First-principles data

| Formula | Space group | Case | Functional | Result |
|---|---|---|---|---|
| TiTaInC | P6̄m2, no. 187 | - | r²SCAN+SOC | volume 15 Å^3/atom |
| MgVSi₂O₆ | C2/c, no. 15 | 600 K | r²SCAN+U | phonon thermal conductivity 4.7 W/m-K; κ_L (isotopically pure) 4.8 W/m-K; lattice thermal conductivity of a polycrystal with 100 nm grains 3.9 W/m-K; lattice component of thermal diffusivity 1.5 mm²/s; heat capacity at constant volume (C_v) 3.26 MJ/(m³ K); heat-capacity-weighted relative anharmonic linewidth (% of phonon frequency) 2.9 |
| Y6ZnSe5 | C2/m | - | r²SCAN | bandwidth of hyperbolic dispersion 0.00 eV; average interband contribution to Im(ε) in the 800–2500 nm range 17 |
| NaCl-type hafnium carbide | - | - | HSE06 | DOS near E_F (about ±0.4 eV) 0.098 states/eV per atom |